Li<sub>2</sub>ThGeSe<sub>2</sub>S<sub>2</sub> (No. 10) by DFT-PBEsol => electron effective mass 0.61 electron masses
BeCdGeSO<sub>3</sub> (No. 1) by r²SCAN+D3(BJ) => electron effective mass 0.30 electron masses
Cd3ZnO4 (Cmmm) by DFT-r2SCAN => electron effective mass 0.18 electron masses
CaLaV2O6 (Pm) by r²SCAN+U => electron effective mass 1.60 electron masses
RaAuO<sub>2</sub> (No. 12) by DFT-r2SCAN => electron effective mass 1.30 electron masses
wurtzite aluminium nitride (No. 186), [1-100]–[11-20] shear strain: +3% by DFT-r2SCAN => electron effective mass 0.31 electron masses
C<sub>18</sub>Cl<sub>12</sub> (No. 15) by DFT (LDA) => electron effective mass 2.08 electron masses
CaZnPBr (No. 166) by r²SCAN+rVV10 => electron effective mass 0.30 electron masses
CsAsH (No. 12) by r²SCAN+rVV10 => electron effective mass 0.74 electron masses
YSc3GaN5 (R3m) by DFT-PBEsol (remark: doubtful: the gap is so narrow that the bands may be inverted) => electron effective mass 0.29 electron masses
SrLa2Te2F4 (I4/mmm) by optPBE-vdW => electron effective mass 0.55 electron masses
Mg<sub>2</sub>SnS<sub>4</sub> (No. 91) by DFT-r2SCAN => electron effective mass 0.68 electron masses
Cd<sub>2</sub>O(OH)<sub>2</sub> (No. 164) by r²SCAN+rVV10 => electron effective mass 0.27 electron masses
Nb3SeI6Br (P3m1) by r²SCAN+rVV10 => electron effective mass 1.30 electron masses
CaCrGe<sub>2</sub>O<sub>6</sub> (No. 14) by r²SCAN+U => electron effective mass 0.48 electron masses
Bi<sub>2</sub>Se<sub>2</sub>Cl<sub>7</sub> (No. 85) by r²SCAN+rVV10 => electron effective mass 16.00 electron masses